First-principles data

| Compound | Symmetry | Case | Theory | Remark | Result |
|---|---|---|---|---|---|
| CdSe | P63mc | - | r2SCAN+rVV10 | - | mean vibrational wavenumber of the Cd sublattice 100 cm⁻¹; mean vibrational wavenumber of the Se sublattice 147 cm⁻¹ |
| CsF6NaSn | P312 | - | DFT-r2SCAN | - | computed Eg^dir 6.50 eV; computed band gap including spin-orbit coupling 6.48 eV |
| melt-quenched amorphous Si0.36H0.27B0.21N0.16 (2.011 g/cm3) | - | - | r2SCAN+rVV10 | a learned potential made the glass | vibrational specific heat (harmonic, T = 100 K) 0.289 J/g·K; vibrational specific heat (harmonic, T = 150 K) 0.473 J/g·K; vibrational specific heat (harmonic, T = 200 K) 0.639 J/g·K; vibrational specific heat (harmonic, T = 250 K) 0.781 J/g·K; vibrational specific heat (harmonic, T = 300 K) 0.901 J/g·K; vibrational specific heat (harmonic, T = 400 K) 1.08 J/g·K |
| O3TiV | R-3 | at T = 600 K | r2SCAN+U | - | lattice thermal conductivity along the a axis 6.8 W m⁻¹ K⁻¹; κL along b 6.8 W m⁻¹ K⁻¹; phonon thermal conductivity parallel to c 7.7 W m⁻¹ K⁻¹ |
| Ce5YS6 | C2/m | - | DFT-r2SCAN | - | shortest Y–S distance 2.80 Å; shortest Ce–S distance 2.88 Å |
| PbCl2F | I4/mmm | - | MS-PBEl | - | volume 33.5 A^3/atom |
| MgIn5Te8 | C2 | - | r2SCAN+rVV10 | - | C11 25.5 GPa; C12 21.9 GPa; C22 34.8 GPa; C23 19.4 GPa; C33 30.9 GPa |
| ordered GeSe1.5S0.5 | Cm | hole-type charge carriers | HSE06 + SOC | - | Seebeck coefficient at 300 K and a carrier concentration of 1e+18 cm⁻³ 551 μV K⁻¹; Seebeck coefficient at 300 K and a carrier concentration of 1e+19 cm⁻³ 360 μV K⁻¹; Seebeck coefficient at 300 K and a carrier concentration of 1e+20 cm⁻³ 206 μV K⁻¹; Seebeck coefficient at 300 K and a carrier concentration of 1e+21 cm⁻³ 96 μV K⁻¹ |
| Pd12PtIn3 | P4/mmm | - | DFT-r2SCAN | - | average interband ε₂ between 800 and 2500 nm 56 |
| Al2InP3 | Cc | - | DFT-r2SCAN | - | conduction-band density-of-states effective mass 0.48 m_0; NC (300 K) 8.4e+18 cm⁻³; E_CB2 − E_CB1 0.53 eV; hole effective mass 0.61 m_0; density-of-states mass md* for holes 1.6 m_0; hole effective density of states (Nv) at 300 K 5e+19 cm⁻³ |
| cubic perovskite BaRuO3 | Pm-3m | - | DFT-r2SCAN | - | bulk modulus 176 GPa |
| BaRh2Zn5 | Immm | - | DFT-r2SCAN | - | width of the photon-energy range with hyperbolic dispersion 0.00 eV; average interband ε₂ between 800 and 2500 nm 33 |